DFT results

Calculations on ScHfN2 (space group R-3m) with r2SCAN yield a work function ϕ (energetically favoured facet and termination, most nitrogen-rich conditions) of 1.94 eV.